First-principles data

Within DFT (r2SCAN), SrPdPtH3 (space group I4mm) is found to have a magnetic moment per atom of 0.00 Bohr magnetons per atom.

Sc3AuBe3Si2 (space group P-6) was studied in DFT (r2SCAN), where its magnetic moment per atom equals 0.00 Bohr magnetons per atom.

Au2PbP2 (space group Cmcm) was studied in r2SCAN+rVV10, where its magnetic moment per atom equals 0.00 Bohr magnetons per atom.

Th3Hf(CN2)2N4 (space group C2) was studied in DFT (r2SCAN), where its magnetic moment per atom equals 0.00 Bohr magnetons per atom.

K₂NaMnBr₆ (space group P2₁/c, #14) was studied in r2SCAN+U, where its magnetic moment per atom equals 0.40 Bohr magnetons per atom.

Within r2SCAN+U+rVV10, hexagonal rubidium trichloromanganate (space group P6₃/mmc, #194) is found to have a magnetic moment per atom of 0.00 Bohr magnetons per atom.

CaAgSn (space group P6₃mc, #186) was studied in DFT (r2SCAN), where its magnetic moment per atom equals 0.00 Bohr magnetons per atom.

Within DFT (PBE), PdIrF₇ (space group Imma, #74) is found to have a magnetic moment per atom of 0.00 Bohr magnetons per atom.

Within r2SCAN+rVV10, Zn₃In₂S₄ (space group P4̄m2, #115) is found to have a magnetic moment per atom of 0.00 Bohr magnetons per atom.

NbPSe (space group Immm, #71) was studied in DFT (r2SCAN), where its magnetic moment per atom equals 0.00 Bohr magnetons per atom.

Within DFT (r2SCAN), Bi12TiO20 (space group I23) is found to have a magnetic moment per atom of 0.00 Bohr magnetons per atom.

Within DFT (PBE), lithium metaborate (space group I4̄2d, #122) is found to have a magnetic moment per atom of 0.00 Bohr magnetons per atom.

Within DFT (r2SCAN), Ca₂ZnGe (space group P2₁/m, #11) is found to have a magnetic moment per atom of 0.00 Bohr magnetons per atom.

tetragonal AgI (space group P4/nmm) was studied in HSE06+D3, where its magnetic moment per atom equals 0.00 Bohr magnetons per atom.

Na6AgCl8 (space group Fm-3m) was studied in DFT (r2SCAN), where its magnetic moment per atom equals 0.07 Bohr magnetons per atom.

LaBiOS₂ (space group P4/nmm, #129) was studied in DFT (r2SCAN), where its magnetic moment per atom equals 0.00 Bohr magnetons per atom.